With DFT (PBE), we obtain for ZnNi₃O₄ in Pm-3m (remark: not the ground state) a total spin moment per formula unit of 4.72 μB. Calculations on TiCr₂MnO₈ in Cm with DFT (PBEsol) (remark: another spin order may be lower) yield a total magnetic moment of 7.00 μB per formula unit. Calculations on PaTaO₅ in Pma2 with DFT (PBEsol) yield a total spin moment of 0.00 μB per formula unit. With PBE+U, we obtain for KMnPO₄ (potassium manganese phosphate) in P-1 a total magnetic moment of 0.00 μB/formula unit. Calculations on ZrCuGe in Pnma with DFT (PBEsol) yield a net magnetic moment of 0.00 μB/formula unit. With rev-vdW-DF2, we obtain for HfMn₄As₂ in P4₂/mnm (remark: doubtful; another spin order may be lower) a total spin moment of 0.50 μB/formula unit. With r²SCAN+U, we obtain for Cu(PF₆)F in Imma a total magnetic moment of 0.00 μB per formula unit. Calculations on Be₄SiO₆ in C222 with r2SCAN meta-GGA yield a magnetic moment per formula unit of 0.00 μB. Calculations on MnRu₄Ge₃ in I4/mmm with optB88-vdW yield a net magnetic moment of 0.00 μB/formula unit. Calculations on CoSeBr₂ in Fdd2 with r²SCAN+rVV10 (remark: the magnetic order is undecided) yield a magnetic moment per formula unit of 1.0 μB. With r²SCAN+U, we obtain for α-iron trifluoride a net magnetic moment of 0.00 μB/formula unit. Calculations on KTlLa2Se4 in P2/m with r²SCAN+rVV10 yield a total magnetic moment of 0.00 μB per formula unit. Calculations on VCrTe₃ in R-3 with DFT (PBE) (remark: another spin order may be lower) yield a net magnetic moment of 5.05 μB per formula unit. Calculations on BaCoS₂ in P2₁/m with r2SCAN meta-GGA yield a magnetic moment of 0.00 μB/formula unit. Calculations on Ta₃SiB₄ in Pmmm with DFT (PBEsol) yield a total magnetic moment per formula unit of 0.00 μB. Calculations on Ga₇Al in Pm with r²SCAN+rVV10 yield a magnetic moment of 0.00 μB/formula unit. Calculations on Lu₂ScRuC₄ in Immm with r2SCAN meta-GGA yield a total magnetic moment of 0.00 μB per formula unit. With r2SCAN meta-GGA, we obtain for Gd3InO6 in R-3 a net moment per formula unit of 0.00 μB. Calculations on MnIn₂F₆ in Pnma with r²SCAN+U yield a net magnetic moment of 0.00 μB/formula unit. With DFT (PBE), we obtain for VMn₂BAs in Cmcm (remark: another spin order may be lower) a total spin moment per formula unit of 4.39 μB. With rev-vdW-DF2, we obtain for (N₄H₄)(Cl₂)₂ in P-1 a net moment m per formula unit of 0.00 μ_B. With r2SCAN meta-GGA, we obtain for Mg₂TaN₃ in Cmc2₁ a magnetic moment of 0.00 μB per formula unit. Calculations on MnGeTeO₆ in P312 with r²SCAN+U yield a magnetic moment per formula unit of 0.00 μB. With r²SCAN+rVV10, we obtain for Hf5NiSb3 in P63/mcm a total spin moment of 0.00 μB/formula unit. With r2SCAN meta-GGA, we obtain for Hf₈O₁₅ in P1 a magnetic moment of 0.00 μB per formula unit. With r2SCAN meta-GGA, we obtain for Tc₂OsC in P-6m2 a magnetic moment of 0.00 μB/formula unit. With r2SCAN meta-GGA, we obtain for HoIrSi₂ in Cmcm (remark: 4f moments left out) a total magnetic moment of 0.00 μB per formula unit. With r2SCAN meta-GGA, we obtain for LiLa₂SbS₅ in Pnma a net magnetic moment of 0.00 μB per formula unit. With HSE06 hybrid DFT, we obtain for Ba3Si2O7 in R3m a net moment m per formula unit of 0.00 μ_B. Calculations on K2CaMnV2O8 in P-3m1 with r2SCAN meta-GGA (remark: another spin order may be lower) yield a net magnetic moment of 5.00 μB/formula unit. With r²SCAN+rVV10, we obtain for C₁₆H₁₂Cl₂CoN₈ in P-1 a total spin moment of 3.00 μB/formula unit. Calculations on NaVN₂ in P4/nmm with r²SCAN+rVV10 yield a magnetic moment per formula unit of 0.00 μB.